{"compound": "tantalum-nitrogen glass (75 at.% Ta and 25 at.% N)", "method": "r²SCAN", "remark": "a learned potential made the glass; some cells are partly ordered", "density [g cm⁻³]": 15.2}
{"compound": "W3Ni3BP2", "space_group": "P-62m", "method": "r²SCAN", "density [g cm⁻³]": 12.74, "decomposition energy (negative if stable) [meV atom⁻¹]": 178, "energy of cohesion [eV per atom]": 5.89, "DOS at EF [per eV per atom]": 0.61}
{"compound": "Pt4AlSn3Te4", "space_group": "P1", "method": "r2SCAN+rVV10", "density [g cm⁻³]": 10.28, "decomposition energy (negative if stable) [meV atom⁻¹]": 72, "energy of cohesion [eV per atom]": 4.61, "DOS at EF [per eV per atom]": 0.35}
{"compound": "amorphous Si73Y15Al12 oxynitride with 35% N", "method": "a learned potential", "density [g cm⁻³]": 3.100, "number density n [atoms/nm³]": 78.691, "mean cation co-ordination number": 4.384}
{"compound": "BeFeTe2", "space_group": "P-4m2", "method": "r2SCAN+rVV10", "density [g cm⁻³]": 5.35, "decomposition energy (negative if stable) [meV atom⁻¹]": 108, "energy of cohesion [eV per atom]": 3.63}
{"compound": "Hf3TiO8", "space_group": "P-1", "method": "r²SCAN", "density [g cm⁻³]": 8.84, "decomposition energy (negative if stable) [meV atom⁻¹]": 27, "energy of cohesion [eV per atom]": 7.53}
{"compound": "Ca2YN2", "space_group": "P-3m1", "method": "r²SCAN", "density [g cm⁻³]": 3.28, "decomposition energy (negative if stable) [meV atom⁻¹]": 12, "energy of cohesion [eV per atom]": 4.88, "DOS at EF [per eV per atom]": 0.15}
{"compound": "Gd3AlO6", "space_group": "Cmc2_1", "method": "r²SCAN", "density [g cm⁻³]": 7.25, "decomposition energy (negative if stable) [meV atom⁻¹]": 12, "energy of cohesion [eV per atom]": 6.90}
{"compound": "NbTaOx glass (Nb:Ta = 51:49)", "method": "r2SCAN+rVV10", "remark": "a learned potential made the glass", "density [g cm⁻³]": 5.73}
{"compound": "ScHf3Be4Ge4", "space_group": "P-3m1", "method": "GGA-PBEsol", "density [g cm⁻³]": 8.63, "decomposition energy (negative if stable) [meV atom⁻¹]": 1, "DOS at EF [per eV per atom]": 0.24}
{"compound": "TiSi2O6", "space_group": "C2/c", "method": "r²SCAN", "density [g cm⁻³]": 3.17, "decomposition energy (negative if stable) [meV atom⁻¹]": 24, "energy of cohesion [eV per atom]": 6.55}
{"compound": "Sr2MgCu4Ga3", "space_group": "P-4m2", "method": "r²SCAN", "density [g cm⁻³]": 5.66}